HSE06@PBE run on 8H-ZnS in P63mc, -2% biaxial strain in the (0001) plane finished: calculated smallest direct gap = 3.223 eV [lab value: unstrained ZnS (8H, P63mc): band gap = 3.83 eV]